Calculated properties

TiAg₂ [Cmmm, #65] by DFT (PBEsol) (remark: another spin order may be lower) => net moment 1.48 μB/formula unit
Zr2Co2Zn [Immm] by r2SCAN meta-GGA => total spin moment per formula unit 0.00 μB
alpha-trisilicon tetranitride by HSE06 hybrid DFT => net magnetisation 0.00 μB per formula unit
manganese diphosphide [P6/mmm, #191] by r2SCAN meta-GGA (remark: not the ground state) => magnetic moment 0.00 μB/formula unit
Y₂Zn₃Bi₄ [P6₃/mmc, #194] by r2SCAN meta-GGA => total magnetic moment 0.00 μB per formula unit
Mo5O12 [R-3c] by r2SCAN+U => net magnetisation 0.00 μB per formula unit
HfZr₂TiPt₄ [Cm, #8] by r2SCAN meta-GGA => magnetic moment 0.00 μB per formula unit
Fe₂Rh₂Pt₅ [Fmmm, #69] by DFT (PBEsol) => total magnetic moment 7.97 μB/formula unit
CoNiV₄O₁₂ [C2, #5] by PBE+U => net magnetisation 1.01 μB per formula unit
tritin octafluoride [C2/m, #12] by r2SCAN meta-GGA => magnetic moment 0.00 μB/formula unit
PbMnZnF₆ [P312, #149] by LDA+U (remark: another spin order may be lower) => net magnetisation 5.00 μB per formula unit
BaNi20N4 [P4/mmm] by r2SCAN meta-GGA (remark: the magnetic order is undecided) => net magnetic moment 7.82 μB per formula unit